hexagonal cobalt(II) oxide was studied in r²SCAN+U, where its altermagnetic (AM) stabilisation energy ΔE = min(E_non-AM) − min(EAM) equals -34.0 meV per magnetic atom.